## AuSn2Bi [C2/m]
HSE06 results
conventional cell volume (8 atoms): 213.4 Å³

## tetragonal intermetallic HfTiZnCu [P4mm, #99]
LDA results
conventional cell volume (4 atoms): 60.82 Å³

## monoclinic intermetallic Rh2Pd3Bi4 [P21/m, #11]
r²SCAN+rVV10 results
conventional cell volume: 365.4 Å³
number of atoms in the cell: 18

## Nb6NiAl2 [P-62m]
r²SCAN results
conventional cell volume (Z = 1): 152.7 Å³
volume per atom: 16.97 Å³

## triclinic intermetallic Cu3InAlBi3 [P1, #1]
r²SCAN+rVV10 results
conventional cell volume (Z = 10): 1925 Å³
volume per atom: 24.06 Å³

## orthorhombic intermetallic NbV2Sn6 [C222, #21]
r²SCAN results
conventional cell volume: 366.1 Å³
number of atoms in the cell: 18
volume per atom: 20.34 Å³

## monoclinic lithium lanthanum molybdenum oxide LiLa2MoO6 [P21/c, #14]
r²SCAN+U results
conventional cell volume: 252.4 Å³
number of formula units Z: 2
volume per atom: 12.62 Å³

## rhombohedral cadmium tin sulfide Cd2Sn5S7 [R3m, #160]
r²SCAN results
conventional cell volume (hexagonal axes, Z = 3): 1325 Å³